{"formula": "CoSi3P3", "sg": "P21", "xc": "r2SCAN", "r.m.s. amplitude of vibration of phosphorus parallel to the a axis at 298 K [angstrom]": 0.064, "√⟨u_b²⟩ of P at 298 K [angstrom]": 0.064, "r.m.s. amplitude of thermal vibration of P along the c-axis at T = 298 K [angstrom]": 0.063}
{"formula": "NaCoRuCl6", "sg": "C2", "xc": "r2SCAN+U", "r.m.s. amplitude of vibration of sodium parallel to the a axis at 298 K [angstrom]": 0.160, "√⟨u_b²⟩ of Na at 298 K [angstrom]": 0.157, "r.m.s. amplitude of thermal vibration of Na along the c-axis at T = 298 K [angstrom]": 0.155, "r.m.s. amplitude of vibration of cobalt parallel to the a axis at 298 K [angstrom]": 0.121, "√⟨u_b²⟩ of Co at 298 K [angstrom]": 0.108, "r.m.s. amplitude of thermal vibration of Co along the c-axis at T = 298 K [angstrom]": 0.141}